| Compound | Theory | Remark | Electron barrier [eV] | Hole barrier [eV] |
|---|---|---|---|---|
| tetragonal Cu₂CdSiTe₄(001) with a cubic HoTl(100) overlayer | r2SCAN+rVV10 with HSE06 band edges | this method failed a lab check: a barrier's change between two metals on one substrate; 4f levels left out | 0.75 | 0.39 |
| wurtzite-stannite Cu₂MgSiS₄(010) with an orthorhombic TiGe₂(111) overlayer | r2SCAN+rVV10 with HSE06 band edges | this method failed a lab check: a barrier's change between two metals on one substrate | 1.91 | 1.19 |